PBEsol+DMFT run on Y2FeRu3As2P2 [C2] finished: electronic heat capacity coefficient γ = 12.33 mJ/(mol K²)
PBEsol+DMFT run on ScNbMnFe [P42/mmc] finished: electronic heat capacity coefficient γ = 19.236 mJ/(mol K²)
PBEsol+DMFT run on Hf6MnInBi [P-6] finished: electronic heat capacity coefficient γ = 22.716 mJ/(mol K²)
PBEsol+DMFT run on Ru2Al3 [P-3m1] finished: electronic heat capacity coefficient γ = 3.445 mJ/(mol K²)
PBEsol+DMFT run on Co7Ni2Cu [P3m1], -3.6% uniaxial strain along [0001] finished: electronic heat capacity coefficient γ = 135.4 mJ/(mol K²)
PBEsol+DMFT run on ScRhAu2 [P4/mmm], ε_[110] = -3%, uniaxial finished: electronic heat capacity coefficient γ = 1.100 mJ/(mol K²)
PBEsol+DMFT run on TaPt2Ni [Pmmn] finished: electronic heat capacity coefficient γ = 5.508 mJ/(mol K²)
PBEsol+DMFT run on PtNiSe4 [P2/m] finished: electronic heat capacity coefficient γ = 6.876 mJ/(mol K²)
PBEsol+DMFT run on Ta3NiPt [Fmm2] finished: electronic heat capacity coefficient γ = 8.745 mJ/(mol K²)
PBEsol+DMFT run on YFeB [P4/nmm], at 16 gigapascals finished: electronic heat capacity coefficient γ = 8.208 mJ/(mol K²)
PBEsol+DMFT run on Y5CoAu4 [P4/mmm] finished: electronic heat capacity coefficient γ = 26.06 mJ/(mol K²)
PBEsol+DMFT run on ZnCo3Al2 [P4/mmm] finished: electronic heat capacity coefficient γ = 6.642 mJ/(mol K²)
PBEsol+DMFT run on TiCuSb [I4/mmm] finished: electronic heat capacity coefficient γ = 4.605 mJ/(mol K²)
PBEsol+DMFT run on V4PbC2As [P-6m2], in the V4GaC2As lattice finished: electronic heat capacity coefficient γ = 12.680 mJ/(mol K²)
PBEsol+DMFT run on AgCu2TiSe4 [I-42m], on the lattice of AgCu2SnSe4 finished: electronic heat capacity coefficient γ = 25.672 mJ/(mol K²)
PBEsol+DMFT run on Ru2CuAl3, (010) film, about 12 Å thick ({110} on the underlying cubic axes), with W for the outermost Ru finished: electronic heat capacity coefficient γ = 5.976 mJ/(mol K²)